First-principles data

Task: estimate the r²SCAN result for Nb3Pb/AlGaN2(000-1).
Answer: specific interfacial energy 0.11 J m-2

Task: estimate the r²SCAN result for Be/In2AsP(001).
Answer: specific interfacial energy 1.44 J m-2

Task: estimate the r²SCAN result for Ir/GaN(0001).
Answer: specific interfacial energy 1.32 J m-2

Q: What does r²SCAN give for W/F-terminated diamond(110)?
A: The specific interfacial energy is -1.10 J m-2.

Q: What does r²SCAN give for Ni2Ge on AlSb(001)?
A: The specific interfacial energy is 0.83 J m-2.

Task: estimate the r²SCAN result for CaAg/ZnO(000-1).
Answer: specific interfacial energy -1.93 J m-2

Task: estimate the r²SCAN result for Zr3Co/GaN(0001).
Answer: specific interfacial energy -1.24 J m-2

Q: What does r²SCAN give for YSe/Si(110)?
A: The specific interfacial energy is 0.45 J m-2.

Q: What does r²SCAN give for Mo3Si/diamond(001)?
A: The specific interfacial energy is 4.46 J m-2.

Q: What does r²SCAN give for TaV2/Si(111)?
A: The specific interfacial energy is -0.14 J m-2.

Task: estimate the r²SCAN result for PdSi/SiGe(110).
Answer: specific interfacial energy 1.00 J m-2

Task: estimate the r²SCAN result for Sc5Si3 on InGaAs2(001).
Answer: specific interfacial energy -0.64 J m-2